First-principles data

Within r2SCAN+rVV10, Sr3GeO (space group Pnma) is found to have a net magnetic moment of 0.00 μB/formula unit.
Within r²SCAN, Ti3H2Se3 (space group P-62m, no. 189) is found to have a magnetic moment of 1.59 μB per formula unit.
Within revTPSS, Tb3Fe5O12 (space group Ia-3d) (remark: 4f moments left out) is found to have a total spin moment of 5.0 μB per formula unit.
Within r²SCAN, CaTiN2 (space group R-3m, no. 166) is found to have a total spin moment of 0.00 μB per formula unit.
YFe3 (space group R-3m, no. 166) was studied in r²SCAN, where its total magnetic moment per formula unit equals 6.5 μB.
Within r2SCANh, Lu15Bi16RhO48 (space group R3, no. 146) is found to have a total spin moment of 0.00 μB per formula unit.
Cs2O (space group Fm-3m, no. 225) was studied in r²SCAN, where its magnetic moment equals 0.00 μB per formula unit.
BaMg(SO4)2 (space group P-3m1, no. 164) was studied in r²SCAN, where its magnetic moment equals 0.00 μB/formula unit.
NbTaCo3Ir (space group R3m, no. 160) was studied in HSE06 (remark: another spin order may be lower), where its net moment per formula unit equals 6.46 μB.
Within r²SCAN, NbMo3 (space group Immm) is found to have a magnetic moment per formula unit of 0.00 μB.
TiNiPt5 (space group P4/mmm, no. 123) was studied in HSE12 (remark: another spin order may be lower), where its net magnetic moment equals 2.88 μB/formula unit.
CaVO3 (space group Cmcm, no. 63) was studied in r²SCAN (remark: another spin order may be lower), where its magnetic moment equals 1.0 μB/formula unit.
Within r2SCAN+U, MgTi2VO6 (space group R3, no. 146) is found to have a magnetic moment of 0.00 μB per formula unit.
GdScO2 (space group R-3m, no. 166) was studied in optB86b-vdW+U (remark: other calculations of this phase find no net moment), where its net magnetic moment per formula unit equals 7.00 μB.
KNiHg8 (space group Fm-3m, no. 225) was studied in r²SCAN, where its total spin moment equals 0.00 μB/formula unit.
Within r2SCAN-L, Li9Mg2CoO3 (space group P-3m1) (remark: another spin order may be lower) is found to have a net magnetic moment of 0.80 μB/formula unit.
Within r²SCAN, Sr4CaTlGe2 (space group I4/mcm, no. 140) (remark: the magnetic order is undecided) is found to have a net moment of 0.00 μB per formula unit.
BaIrPbO6 (space group P312, no. 149) was studied in TM (remark: another spin order may be lower), where its net moment equals 2.80 μB per formula unit.
Within r2SCAN+U, CaMn3(P2O7)2 (space group P2_1/c, no. 14) (remark: the magnetic order is undecided) is found to have a total magnetic moment of 5.00 μB per formula unit.
Li2Ge2O5 (space group Ccc2) was studied in r²SCAN, where its magnetic moment equals 0.00 μB per formula unit.
Within PBEsol, Y4Hf6Ga2N5 (space group C2/m, no. 12) is found to have a net moment of 0.00 μB per formula unit.
NaTlBi2Ti2O8 (space group P2_1, no. 4) was studied in r2SCAN+rVV10, where its net moment per formula unit equals 0.00 μB.
Within HSE12s, Fe7Ni (space group P2/m, no. 10) (remark: another spin order may be lower) is found to have a magnetic moment of 21.02 μB per formula unit.
Within r²SCAN, Ca2PF (space group Pnma) is found to have a magnetic moment of 0.00 μB per formula unit.
ScInSe3 (space group R3m, no. 160) was studied in r2SCAN+rVV10, where its net moment equals 0.00 μB per formula unit.
Within HSE06, Sr4CoCuAg2N2 (space group I4/mmm) (remark: another spin order may be lower) is found to have a magnetic moment of 1.53 μB/formula unit.
Cu2CrI6 (space group R3) was studied in rev-vdW-DF2+SOC (remark: another spin order may be lower), where its magnetic moment per formula unit equals 2.77 μB.
Cs2NaLuCl6 (space group P-3m1, no. 164) was studied in PBE, where its total spin moment equals 0.00 μB per formula unit.
RaIBr (space group P-62m) was studied in r2SCAN+rVV10, where its total spin moment equals 0.00 μB/formula unit.
Within LDA, La2Fe3AuSi4 (space group P-4m2, no. 115) (remark: not the ground state; doubtful) is found to have a total magnetic moment of 1.07 μB per formula unit.
Within r²SCAN, YRuF6 (space group C2/m, no. 12) is found to have a net moment of 0.00 μB per formula unit.
Fe13Si2 (space group C2/m, no. 12) was studied in HSEsol, where its net moment equals 34.45 μB per formula unit.